First-principles data

Task: estimate the MACE-MPA-0 (machine-learned potential) result for hexagonal LaHfAu2Ga2 (P-6m2).
Answer: cell volume V 126.5 Å³ and number of formula units Z 1

Task: estimate the AM05 result for wurtzite InSb (P63mc).
Answer: cell volume V 141.7 Å³, number of atoms in the cell 4 and volume per atom 35.42 Å³

Q: What does r2SCAN give for orthorhombic W9Cu (Cmmm)?
A: The cell volume V is 312.0 Å³ and the number of atoms in the cell is 20.

Task: estimate the HSE06 result for tetragonal YFe2CoC (P4/mmm).
Answer: cell volume V (5 atoms) 69.33 Å³